Simulation summary

At the PET-OMAD-S (machine-learned potential) level, BiP (R3m) shows a volume of the conventional unit cell (hexagonal axes) of 149.4 Å³ and a number of formula units Z of 3.
At the PET-OMAD-S (machine-learned potential) level, AlB2P3 (P3m1) shows a volume of the conventional unit cell of 85.08 Å³, a number of formula units Z of 1 and a volume per atom of 14.18 Å³.
According to PET-MAD-S 1.6 (machine-learned potential), Cl2 F4 Rb2 W1 (No. 12) has a volume of the conventional unit cell (Z = 2) of 383.1 Å³ and a volume per atom of 21.28 Å³.
According to r2SCAN+U, Li2MnWO6 (R3) has a volume of the conventional unit cell (hexagonal axes) of 283.5 Å³ and a number of atoms in the cell of 30.
At the r2SCAN+SOC level, C1 Nb1 Ta1 (No. 157) shows a volume of the conventional unit cell (Z = 3) of 125.1 Å³ and a volume per atom of 13.90 Å³.
At the PBEsol level, Re5 V4 (No. 139) shows a volume of the conventional unit cell (Z = 2) of 247.3 Å³.
According to PBEsol, As2 Co2 Tl1 (No. 139) has a volume of the conventional unit cell (Z = 2) of 182.9 Å³.
According to r2SCAN, Ge5 Pr2 Rh3 (No. 72) has a volume of the conventional unit cell of 741.2 Å³, a number of formula units Z of 4 and a volume per atom of 18.53 Å³.
According to r2SCAN, Fe2 K1 La1 O6 (No. 123) has a volume of the conventional unit cell of 112.8 Å³ and a number of formula units Z of 1.
According to r2SCAN+rVV10, As1 Se1 (No. 19) has a volume of the conventional unit cell of 442.2 Å³ and a number of formula units Z of 8.
At the PBE level, Mg1 O3 Sn1 (No. 160) shows a volume of the conventional unit cell (hexagonal axes, Z = 3) of 208.3 Å³.
At the r2SCAN+U+rVV10 level, Cu3CdCl8 (C2/m) shows a volume of the conventional unit cell of 526.1 Å³ and a number of formula units Z of 2.
At the PET-OMat-S (machine-learned potential) level, Ca2FeBiO6 (C2/m) (remark: not the ground state) shows a volume of the conventional unit cell of 260.2 Å³, a number of formula units Z of 2 and a volume per atom of 13.01 Å³.
At the r2SCAN level, Au4 Cu3 Ga2 (No. 12) shows a volume of the conventional unit cell (18 atoms) of 270.2 Å³.
According to r2SCAN, Au1 La1 Sb1 (No. 194) has a volume of the conventional unit cell (Z = 4) of 325.3 Å³.
At the r2SCAN level, Li1 N3 Zr2 (No. 71) shows a volume of the conventional unit cell of 140.5 Å³, a number of formula units Z of 2 and a volume per atom of 11.71 Å³.
According to r2SCAN+SOC, BaAg2Sn3 (P6/mmm) has a volume of the conventional unit cell (Z = 1) of 162.0 Å³.
At the r2SCAN level, Ca4 Ir6 O19 (No. 197) shows a volume of the conventional unit cell of 747.0 Å³, a number of formula units Z of 2 and a volume per atom of 12.88 Å³.
According to r2SCAN+U, O3 Ti1 V1 (No. 161) has a volume of the conventional unit cell (hexagonal axes, Z = 6) of 312.0 Å³.
At the r2SCAN+rVV10 level, KHf12B16Bi7 (R3m) shows a volume of the conventional unit cell (hexagonal axes) of 1740 Å³ and a number of formula units Z of 3.
At the mBEEF level, Ba1 Cl1 N3 (No. 11) shows a volume of the conventional unit cell of 202.3 Å³ and a number of formula units Z of 2.
At the r2SCAN+rVV10 level, Ir2 O7 Sn1 (No. 36) shows a volume of the conventional unit cell of 458.4 Å³ and a number of formula units Z of 4.
At the HSE06 level, LaAg2SnGe (I4mm) shows a volume of the conventional unit cell of 227.9 Å³ and a number of formula units Z of 2.
At the PBE+D3(BJ) level, Zr2Sn3S5Se5 (P3m1) shows a volume of the conventional unit cell (Z = 1) of 354.3 Å³ and a volume per atom of 23.62 Å³.